revTPSS predicts that iridium trisilicide (space group P6$_{3}$mc) has a magnetic moment of 0.00 μB per formula unit.
DFT-r2SCAN gives MgNb$_{2}$Si (space group P4$_{2}$/mmc) a magnetic moment of 0.00 μB per formula unit.
DFT-r2SCAN predicts that MnNi$_{2}$Al$_{2}$ (space group I4mm) (remark: the magnetic order is undecided) has a magnetic moment of 4.09 μB per formula unit.
DFT-r2SCAN gives ScCr2Co (space group Cm) (remark: the magnetic order is undecided) a magnetic moment of 0.00 μB per formula unit.